At the HSE06 level, the Cl–H complex (Cl$_{\mathrm{S}}$–H$_{\mathrm{i}}$) in cubic zinc sulfide (remark: shallow levels aren't counted) shows a lowest stable charge state of 0 e.
According to HSE06, As on Si's site next to a vacancy of O in alpha-quartz SiO2 (space group P3221) (remark: shallow levels aren't counted) has a lowest stable charge state of -1 e.